Computed values

Calculations on Zn2CdS3 in P3m1, #156 with PBEsol yield a unit cell volume of 125.7 Å³ and a number of atoms in the cell of 6. With r2SCAN, we obtain for Pt2HfMgSb2 in I-42d, #122 a unit cell volume of 509.3 Å³ and a number of formula units Z of 4. Calculations on Ga4InAg2 in C2/m, #12 with PBEsol yield a unit cell volume (14 atoms) of 265.3 Å³. Calculations on HgCu4Te4 in Immm, #71 with r2SCAN+rVV10 yield a unit cell volume of 424.1 Å³ and a number of atoms in the cell of 18. Calculations on CuLaBaTe3 in Pnma, #62 with r2SCAN+rVV10 yield a unit cell volume (Z = 4) of 795.8 Å³. Calculations on C3Ge3Si2 in R3m with r2SCAN yield a unit cell volume (hexagonal axes, 24 atoms) of 353.2 Å³ and a volume per atom of 14.71 Å³. With HSE03, we obtain for VTi2C2Si in P3m1, #156 a unit cell volume (Z = 2) of 135.1 Å³. With r2SCAN, we obtain for AgMgSc3 in Cmcm, #63 a unit cell volume (20 atoms) of 442.2 Å³. With MEAM (force field), we obtain for MnCr2 in C2/m, #12 a unit cell volume of 145.9 Å³ and a number of atoms in the cell of 12. Calculations on SbBP2 in P-4m2, #115 with LDA yield a unit cell volume of 69.24 Å³ and a number of atoms in the cell of 4. Calculations on SrPbZrRuO6 in Pmmm with PBE yield a unit cell volume of 134.5 Å³ and a number of formula units Z of 1. Calculations on Cd4S3Te in Cm, #8 with Stillinger-Weber (force field) yield a unit cell volume of 430.9 Å³, a number of atoms in the cell of 16 and a volume per atom of 26.93 Å³. With LDA, we obtain for Hg2SeTe in P-4m2, #115 a unit cell volume (4 atoms) of 123.9 Å³. With SevenNet-0 (machine-learned potential), we obtain for Zn5S4Se in Cm, #8 a unit cell volume of 417.5 Å³ and a number of atoms in the cell of 20. Calculations on Pb3FeLa5 in P6_3/mcm, #193 with r2SCAN yield a unit cell volume of 585.0 Å³ and a number of atoms in the cell of 18. With r2SCAN, we obtain for Sc2ON in P4/mmm a unit cell volume of 44.44 Å³ and a number of atoms in the cell of 4.